Simulation summary

DFT-r2SCAN gives tetragonal CuInCl₄ (space group P4̄2c, no. 112) a unit cell volume of 320.6 Å³ and a number of atoms in the cell of 12.
DFT-r2SCAN gives BiAsTa2O8 (space group P-1) a unit cell volume (Z = 2) of 323.5 Å³.
DFT-HSE06 predicts that tetragonal Li₂Zn₂InGaP₄ (space group P4̄m2, no. 115) has a unit cell volume of 371.8 Å³ and a number of formula units Z of 2.
MACE-MPA-0 (machine-learned potential) gives hexagonal VAlO₃ (space group P6₃/mmc, no. 194) a unit cell volume (10 atoms) of 100.2 Å³.
DFT-PBEsol gives NiGe3S4 (space group Pmmm) a unit cell volume (8 atoms) of 134.9 Å³.
PET-MAD-S 1.6 (machine-learned potential) predicts that monoclinic Ra₂AsPH₂ (space group Pm, no. 6) has a unit cell volume (6 atoms) of 161.8 Å³.
DFT-r2SCAN predicts that tetragonal BaAu₂Al₂ (space group I4/mmm, no. 139) has a unit cell volume of 234.6 Å³ and a number of formula units Z of 2.
DFT-r2SCAN predicts that tetragonal Ti₂RuCu₂ (space group I4/mmm, no. 139) has a volume of the unit cell of 136.2 Å³, a number of formula units Z of 2 and a volume per atom of 13.62 Å³.
DFT-r2SCAN predicts that orthorhombic In₃O₃N (space group Ima2, no. 46) has a cell volume V (28 atoms) of 384.7 Å³.
DFT-PBEsol gives GeS2 (space group Pna21) a volume of the unit cell of 277.9 Å³ and a number of atoms in the cell of 12.
DFT-r2SCAN gives Co3Rh5 (space group Cmmm) a unit cell volume of 208.0 Å³ and a number of formula units Z of 2.
r2SCAN+D3(BJ)-ATM predicts that Ca2O5I (space group C2) has a volume of the unit cell (16 atoms) of 253.2 Å³ and a volume per atom of 15.82 Å³.
DFT-PBEsol predicts that KNaCd2Bi2 (space group P-3m1) has a unit-cell volume (6 atoms) of 183.4 Å³.
r2SCAN+U predicts that rhombohedral Co₁₀Ge₃O₁₆ (space group R3̄m, no. 166) has a cell volume (hexagonal axes, 87 atoms) of 891.8 Å³.
DFT-r2SCAN predicts that cubic Zr₆AgAu (space group Pm3̄, no. 200) has a unit cell volume (Z = 1) of 168.9 Å³.
DFT-HSE06 gives monoclinic TlHgO₂Cl (space group C2/m, no. 12) a conventional cell volume (20 atoms) of 393.0 Å³ and a volume per atom of 19.65 Å³.
DFT-r2SCAN gives tetragonal W₇As₂ (space group I4/mmm, no. 139) a unit cell volume of 304.0 Å³ and a number of formula units Z of 2.
DFT-PBEsol predicts that rhombohedral Nb₂GaC (space group R3̄m, no. 166) has a unit cell volume (hexagonal axes, Z = 3) of 171.7 Å³.
DFT-r2SCAN predicts that tetragonal RbCaFe₄As₄ (space group P4/mmm, no. 123) has a conventional cell volume of 206.0 Å³ and a number of formula units Z of 1.
DFT-PBEsol gives rhombohedral Ir₂NiAu₂ (space group R3̄m, no. 166) a cell volume V (hexagonal axes, Z = 3) of 218.3 Å³.
DFT-PBE gives corundum-type In₂O₃ (space group R3̄c, no. 167) a unit-cell volume (hexagonal axes, 30 atoms) of 397.2 Å³.
DFT-PBE gives cubic AlB₃P₄ (space group P4̄3m, no. 215) a unit cell volume (8 atoms) of 111.7 Å³.
DFT-r2SCAN gives CaGaSb2 (space group Pbam) a unit cell volume (Z = 4) of 469.8 Å³.
TM gives tetragonal Hf₄PdHg (space group P4/mmm, no. 123) a conventional cell volume (Z = 1) of 120.0 Å³.